r2SCAN+D3(BJ) predicts that Cd incorporated on the Ge sublattice in chalcopyrite ZnGeP2 (on 1 of 8 sublattice sites) has a substitution energy of 1.7 eV.
SevenNet-0+D3(BJ) (machine-learned potential) predicts that As substituting for O in ilmenite CdSnO3 (R-3) (1 in 24) has a substitution energy of 5.0 eV.